At the r2SCAN+SOC level, Y3TiN in Pm-3m shows a magnitude of the largest atomic orbital magnetic moment of 0.026 Bohr magnetons.